Computed values

formula, space group, system, theory, remark, result
V12Pt3Si, No. 47, -, r2SCAN, -, average volume of vanadium atoms by Bader partitioning 10.9 Å^3; average volume of platinum atoms by Bader partitioning 22.3 Å^3; average volume of silicon atoms by Bader partitioning 18.0 Å^3
Ca2MnRuO6, No. 14, -, r²SCAN+U, -, average volume per atom 11.1 Å³ per atom
orthorhombic FeP2(101) covered by orthorhombic CaZrO3(010), -, -, r²SCAN+rVV10, -, work of separation 1.71 J/m^2; shortest interatomic distance across the interface 1.70 angstrom; dipole potential step across the interface -1.33 eV
Pt2CuIn(100) slab, No. 139, 4.0 Å film, HSE06, doubtful, DOS within ~0.2 eV of EF 0.230 states/eV per atom
Ba2SnS4(10-1) slab, No. 14, "terminated by 2 S, with S beneath, from the bulk band edges", r²SCAN+rVV10, -, E_vac − E_CBM 3.68 eV
CuCoAs2O7, No. 1, -, r²SCAN+U, -, modulus of the cobalt nuclear quadrupole coupling e²Qq/h 98.1 MHz; highest Co NQR frequency 20.9 MHz
Ca3AuAl3Si2, No. 189, -, r2SCAN, -, average QTAIM charge of Ca 1.33 e; average QTAIM charge of Au -3.01 e; average QTAIM charge of Al 1.18 e; average QTAIM charge of Si -2.26 e
bilayer with MoSe2 on top of MoxW1−xTe2 (x = 0.75), -, -, HSE06 with r²SCAN's spin-orbit shift, -, calculated bandgap of Mo0.75W0.25Te2 1.328 eV; calculated bandgap of MoSe2 1.795 eV